DFT results

- InB₃NP₃ (No. 6): r2SCAN mean first-shell distance at the In site 2.669 angstrom